{"compound": "Ba3V2O8", "space_group": "R-3m", "method": "revPBE0", "volume of the unit cell (hexagonal axes) [Å³]": 635.0, "number of formula units Z": 3}